Simulation summary

r²SCAN predicts that Er2Cu(SO4)2(TeO3)2 (P-1) (remark: 4f levels left out) has an energy above hull of 0.0 meV/atom, a density of 5.69 g/cm³, a net moment without 4f moments of 0.00 μB per formula unit and a formation energy with spin-orbit coupling of -1.991 eV/atom.
r²SCAN gives SrAg4Sn2 (P42/mnm) a volume of 22.8 Å³/atom.
HSE gives Ni_Mg in Ag2MgGeS4 (I-4, no. 82) a transition level above valence band (0/-1) of 1.96 eV and a transition level below conduction band (0/-1) of 0.46 eV.
r²SCAN gives CsKMgH4 (Cmcm) a mean Bader basin volume (Cs) of 36.7 Å³, a mean Bader basin volume (K) of 23.0 Å³, a mean Bader basin volume (Mg) of 6.3 Å³ and a mean Bader basin volume (H) of 14.9 Å³.
GGA-PBEsol gives Fe3Pt3Sb2As (P-6) (on the lattice of Fe3Ni3Sb2As) a lowest optical phonon at the zone centre (negative if imaginary) of -79.75 cm⁻¹.
PBEsol+D3(BJ) predicts that the RbLiSnCl6 (11-20) surface (P312, no. 149) (9.7 Å thick film) has a surface electron affinity of 5.06 eV.
GGA-PBEsol gives the MoIr3Al2 (110) surface (P4/mmm, no. 123) (4.1 Å thick film) a surface energy of 2.79 J/m2.
HSE predicts that Na3Li3HgBr8 (R-3m) has a calculated least direct gap of 2.99 eV, a calculated band gap with spin-orbit coupling of 2.95 eV and a calculated least direct gap with spin-orbit coupling of 2.95 eV.
r²SCAN gives Sr2AlZrS5 (Cmc21) a states at the Fermi level of 0.25 per eV per atom.
r²SCAN gives BaSrCu2S2F2 (P4mm, no. 99) (sheared by +3.6% between the [110] and [001] axes) a lowest optical phonon at the zone centre (negative if imaginary) of 56.45 cm⁻¹, a mean electronic relative permittivity of 5.009 and a long-wavelength refractive index (mean over directions) of 2.238.
r²SCAN gives Y7Rh6Sn23 (P-3m1, no. 164) a nearest neighbours (Rh–Sn) of 2.63 Å, a nearest neighbours (Sn–Sn) of 2.92 Å and a nearest neighbours (Y–Sn) of 3.13 Å.
r2SCAN + spin-orbit coupling gives MgHg2Se3 (Imm2, no. 44) (remark: The undoped crystal's own electrons and holes change the coefficient by 10 μV/K or more up to 10¹⁸ per cm³ at 600 K and up to 10¹⁹ at 900 K, and the second set's often at heavier doping and lower temperature too. Those values, of which some even have their sign reversed, hang on the gap, and on giving electrons and holes the same relaxation time. r2SCAN usually makes a gap too narrow. HSE06 gives these bands a gap of 0.88 eV) a undoped conductivity over relaxation time (c, 300 K) of 0.00015 ×10¹⁸ per Ω m s, a undoped conductivity over relaxation time (c, 600 K) of 0.039 ×10¹⁸ per Ω m s and a undoped conductivity over relaxation time (c, 900 K) of 0.31 ×10¹⁸ per Ω m s.
r²SCAN predicts that CeCu5Au (Pnma, no. 62) has a states at Fermi level with spin-orbit coupling of 0.63 per eV per atom.
SevenNet-0 (machine-learned potential) gives Pb2ZnSe3 (Cc, no. 9) (in the unit cell of Cd2ZnSe3) a lowest optical phonon at the zone centre (negative if imaginary) of 18.25 cm⁻¹.
r2SCAN+rVV10 gives Al2SnTe (I-42d) a highest mode slope of 6.8 cm-1/GPa, a highest mode Gruneisen parameter of 0.96, a least Gruneisen parameter of modes from 50 cm-1 of -2.1 and a bulk modulus of 48 GPa.
r²SCAN gives LaCu8Al4 (I4/mmm) a mean Bader charge (La) of 1.43 e, a mean Bader charge (Cu) of -0.68 e and a mean Bader charge (Al) of 1.00 e.
r2SCAN+rVV10 predicts that Ag4Br5Cl2 (P-1, no. 2) has a field gradient Vzz (Cl) of 13.6 ×10²¹ V/m², a field gradient's asymmetry (Cl) of 0.80, a quadrupole coupling size (Cl) of 26.9 MHz and a highest NQR line (Cl) of 14.8 MHz.
r²SCAN predicts that Li2MnV(PO4)2 (P21/m, no. 11) has a largest atomic moment of 4.20 μB, a magnetisation of 0.00 T and a lead of parallel spins over the best other order of -21 meV per magnetic atom.
r²SCAN gives ReN (F-43m) a magnetic moment of 0.00 μB/atom.
r2SCAN+U gives VO2(B) (C2/m) a wavelength (dip in reflectance) of 570 nm and a reflectance (dip in reflectance) of 17 %.
r²SCAN predicts that FeCo2Ir (Fm-3m, no. 225) has a states at Fermi level with spin-orbit coupling of 0.80 per eV per atom and a cohesive energy with spin-orbit coupling of 5.13 eV/atom.
r²SCAN gives HfTiO4 (P-1, no. 2) a band edge's slope at 300 K (valence edge at a fixed lattice) of 0.32 meV/K, a band edge's zero point shift (valence edge at a fixed lattice) of 288 meV and a band edge's shift at 300 K (valence edge at a fixed lattice) of 338 meV.
HSE gives CsHgRuBr6 (C2, no. 5) a calculated band gap of 1.79 eV.
HSE12s predicts that the (11-20) surface of ScHfN2 (R-3m) (9.5 Å film) (remark: doubtful: it includes the strain energy of another functional's geometry) has a surface energy of 3.24 J/m2.
r2SCAN and r2SCAN+rVV10 predicts that Mg3TeSe2 (Cc, no. 9) (remark: signs depend on the cell's orientation) has a Pockels coefficient (r23) of -0.20 pm/V, a Pockels coefficient (r13) of -0.18 pm/V, a Pockels coefficient (r53) of 0.01 pm/V and a Pockels coefficient (r31) of 0.00 pm/V.
HSE predicts that Sr2Sc2O5 (C2/m, no. 12) (5 GPa) has a calculated smallest direct gap of 5.098 eV.
SG4 gives NbIrGa (P-62m, no. 189) a formation energy of -0.61 eV/atom.
r2SCAN+rVV10 gives NaPu5Cl12 (C2/m, no. 12) an electrons per atom (filled shells, Pu 6d) of 1.0, a band centre from the Fermi level (filled shells, Pu 6d) of -6.32 eV, an electrons per atom (filled shells, Pu 5f) of 5.8, a band centre from the Fermi level (filled shells, Pu 5f) of -0.64 eV, an electrons per atom (filled shells, Cl 3p) of 5.4 and a band centre from the Fermi level (filled shells, Cl 3p) of -5.86 eV.
SevenNet-0 (machine-learned potential) gives Nb11Ru (Immm) a shear modulus (Hill average) of 7.50 GPa, a Young's modulus (Hill average) of 22.17 GPa, a Poisson's ratio (Hill average) of 0.478, a longitudinal speed of sound in a polycrystal of 4.571 km/s, a transverse speed of sound in a polycrystal of 0.929 km/s and an elastic Debye temperature of 120.9 K.
HSE gives V_O in Sr3ZnPdO6 (R-3c, no. 167) a transition level above valence band (+2/+1) of 0.55 eV, a transition level below conduction band (+2/+1) of 3.28 eV, a transition level above valence band (+1/0) of 1.62 eV, a transition level below conduction band (+1/0) of 2.20 eV, a transition level above valence band (0/-1) of 2.75 eV and a transition level below conduction band (0/-1) of 1.08 eV.
r²SCAN gives Si in dilute solid solution in antiperovskite Mn3CuN (remark: it replaces Cu; with a chemical potential of 0.0 eV for the replaced atom) a heat of solution from its element of 0.04 eV.
r2SCAN+rVV10 predicts that CH3BrClF (Pnma, no. 62) has a volume of 13.9 Å³/atom.